Calculated properties

According to r²SCAN, Ni12Pt3Cu in P4/mmm has an energy above hull of 20 meV/atom, a cohesive energy of 4.85 eV/atom, a states at Fermi level of 1.10 per eV per atom, an unenhanced Sommerfeld coefficient of 41.6 mJ/(mol K²), a density of 12.11 g/cm³ and a formation energy with spin-orbit coupling of -0.052 eV/atom.

At the r²SCAN level, IrPtSn2Sr in P4/nmm, No. 129 shows an energy above hull of 20 meV/atom, a cohesive energy of 4.90 eV/atom, a states at Fermi level of 0.53 per eV per atom, an unenhanced Sommerfeld coefficient of 6.30 mJ/(mol K²), a density of 10.34 g/cm³ and a formation energy with spin-orbit coupling of -0.645 eV/atom.

According to r²SCAN, C3Cr2S3V4 in C2/c, No. 15 has an energy above hull of 161 meV/atom, a cohesive energy of 5.46 eV/atom, a states at Fermi level of 0.15 per eV per atom, an unenhanced Sommerfeld coefficient of 4.2 mJ/(mol K²) and a density of 5.30 g/cm³.

According to PBEsol+DMFT, CuNi in Amm2, No. 38 (at the lattice parameters of RhCu) has an electronic heat capacity coefficient γ of 16.408 mJ/(mol K²).

According to PET-MAD, harmonic, at constant volume, on a structure that the potential relaxed and DFT didn't, Au5S4Sb in P-1, No. 2 has a harmonic heat capacity at 298 K by a learned potential of 231 J/(mol K).

According to r²SCAN, Ba4O12Ru3Zr in R-3m, No. 166 has an isochoric heat capacity (50 K) of 90 J/(mol K), an isochoric heat capacity (100 K) of 198 J/(mol K), an isochoric heat capacity (200 K) of 338 J/(mol K), an isochoric heat capacity (298 K) of 406 J/(mol K), an isochoric heat capacity (600 K) of 472 J/(mol K) and an isochoric heat capacity (1000 K) of 488 J/(mol K).

According to PBEsol+DMFT, C4CrHfZr2 in P1, No. 1 (chemically ordered, Cm) has an electronic heat capacity coefficient γ of 44.456 mJ/(mol K²).

At the r²SCAN level, Zr2GaSb in P21/m shows an energy above hull of 103 meV/atom, a cohesive energy of 4.90 eV/atom, a states at Fermi level of 0.34 per eV per atom, an unenhanced Sommerfeld coefficient of 3.24 mJ/(mol K²), a density of 7.42 g/cm³ and a formation energy with spin-orbit coupling of -0.713 eV/atom.

At the r2SCAN, harmonic, at constant volume level, LaNbO6Ti in P3, No. 143 shows a harmonic heat capacity at 298 K by r2SCAN of 171.9 J/(mol K).

According to r²SCAN, ilmenite-type zinc metasilicate (ZnSiO3) in R-3, No. 148 has a vibrational entropy (50 K) of 2.5 J/(mol K), a vibrational entropy (100 K) of 13.5 J/(mol K), a vibrational entropy (200 K) of 41.5 J/(mol K), a vibrational entropy (298 K) of 70.0 J/(mol K), a vibrational entropy (600 K) of 138.5 J/(mol K) and a vibrational entropy (1000 K) of 197.5 J/(mol K). When ZnSiO3 (phase not stated) is measured, the standard entropy is 85.8 J/(mol K) (298 K).

At the r²SCAN level, Mg8Rh4Sr in I4/mmm, No. 139 shows an energy above hull of 63 meV/atom, a cohesive energy of 3.20 eV/atom, a states at Fermi level of 0.45 per eV per atom, an unenhanced Sommerfeld coefficient of 13.7 mJ/(mol K²) and a density of 4.70 g/cm³.

According to r²SCAN, Hf2TiNiPd3As4 in Pm has an energy above hull of 15 meV/atom, a cohesive energy of 4.97 eV/atom, a states at Fermi level of 0.09 per eV per atom, an unenhanced Sommerfeld coefficient of 2.3 mJ/(mol K²), a density of 9.64 g/cm³ and a formation energy with spin-orbit coupling of -0.802 eV/atom.

At the r²SCAN level, AcAg2F8Pb in P-1, No. 2 shows an energy above hull of 74 meV/atom, a cohesive energy of 4.22 eV/atom, a states at Fermi level of 0.70 per eV per atom, an unenhanced Sommerfeld coefficient of 19.8 mJ/(mol K²), a density of 6.73 g/cm³ and a formation energy with spin-orbit coupling of -2.593 eV/atom.

At the PBEsol+DMFT level, MoTa3(010) surface in P21/m, No. 11 (4.6-Å-thick slab) shows an electronic heat capacity coefficient γ of 13.392 mJ/(mol K²).

At the r²SCAN level, Al13Cr4Ge4 in F-43m, No. 216 shows an energy above hull of 103 meV/atom, a cohesive energy of 3.68 eV/atom, a states at Fermi level of 0.19 per eV per atom, an unenhanced Sommerfeld coefficient of 9.2 mJ/(mol K²) and a density of 4.27 g/cm³.

According to r²SCAN, Cu3Fe in R-3m, No. 166 has an energy above hull of 87 meV/atom, a cohesive energy of 4.00 eV/atom, a states at Fermi level of 0.45 per eV per atom, an unenhanced Sommerfeld coefficient of 4.24 mJ/(mol K²) and a density of 8.80 g/cm³.

According to r²SCAN, TiN in Pm-3m has a lowest optical phonon at the zone centre (negative if imaginary) of 179.2 cm⁻¹, a mean linear thermal expansion coefficient at 300 K of 9.882 10⁻⁶/K, a mean Grüneisen parameter at 300 K of 2.189, a heat capacity at constant pressure at 300 K of 42.68 J/(mol K) and an entropy at 298.15 K of 40.22 J/(mol K). In the lab, TiN (Fm-3m) shows a linear thermal expansion coefficient of 9.1 10⁻⁶/K (293 to 2473 K), a heat capacity of 8.86 cal/(mol K) (298.15 K, low-temperature calorimetry) and a standard entropy of 7.24 cal/(mol K) (298 K, nonstoichiometric compound).

At the PBEsol+DMFT level, GeNi5 in Cmmm, No. 65 shows an electronic heat capacity coefficient γ of 31.704 mJ/(mol K²).

At the r2SCAN+U level, Cu3GeO4 in I-42m, No. 121 shows an energy above hull of 107 meV/atom, a states at Fermi level of 0.18 per eV per atom, an unenhanced Sommerfeld coefficient of 3.44 mJ/(mol K²) and a density of 5.78 g/cm³.

At the r2SCAN+rVV10 level, Ge0.28As0.31Te0.16Se0.25 glass (remark: a learned potential made the glass) shows a vibrational entropy at 300 K of 4.87 k_B per atom and a zero-point energy of 26.6 meV/atom.

According to r²SCAN, Cd2HgS2Se in Imm2, No. 44 has a lowest optical phonon at the zone centre (negative if imaginary) of 24.39 cm⁻¹, a mean linear thermal expansion coefficient at 300 K of 1.917 10⁻⁶/K, a mean Grüneisen parameter at 300 K of 0.224, a heat capacity at constant pressure at 300 K of 141.60 J/(mol K) and an entropy at 298.15 K of 250.38 J/(mol K).

According to r2SCAN+rVV10, Ge0.31As0.19Se0.5 glass (remark: a learned potential made the glass) has a vibrational entropy at 300 K of 4.74 k_B per atom and a zero-point energy of 27.9 meV/atom.

At the PBEsol+DMFT level, Ta2CoP in Amm2 shows an electronic heat capacity coefficient γ of 11.012 mJ/(mol K²).

At the PBEsol+DMFT level, CrTa3 in P4/mmm, No. 123 shows an electronic heat capacity coefficient γ of 13.452 mJ/(mol K²).